Simulation summary

Calculations on trigonal Cd3Zn3S4Te2 [P3m1, #156] with Stillinger-Weber (force field) yield an elastic stiffness c44 of 29.70 GPa, a Poisson's ratio (Voigt–Reuss–Hill average) of 0.297, a longitudinal wave speed cL in a polycrystal of 4.943 km/s, an aggregate shear-wave velocity VS of 2.656 km/s and a θD from the mean sound velocity of 301.7 K.